With r2SCAN, we obtain for YPd₂Pt (space group P4/mmm) a real part of the dielectric function at 633 nm of 19 and an imaginary permittivity ε″ at 633 nm of 18.

Calculations on La₂ZrIr₄Ga₃ (space group P4̄m2) with r2SCAN yield a real part of the dielectric function at 633 nm of 5.1 and an imaginary permittivity ε″ at 633 nm of 17.

Calculations on Ta₂RuSi₂ (space group P4/mbm) with r2SCAN yield a real part of the dielectric function at 633 nm of 18 and an imaginary permittivity ε″ at 633 nm of 24.

With r2SCAN, we obtain for HfCrIr₂ (space group P4/mmm) a real part of the dielectric function at 633 nm of 1.9 and an imaginary permittivity ε″ at 633 nm of 26.